Q: What does r²SCAN+rVV10 give for ThOs<sub>2</sub>P<sub>2</sub> in P4/nmm?
A: The unit-cell volume (Z = 2) is 166.1 Å³.

Task: estimate the r2SCAN meta-GGA result for hcp Y.
Answer: cell volume V (2 atoms) 67.04 Å³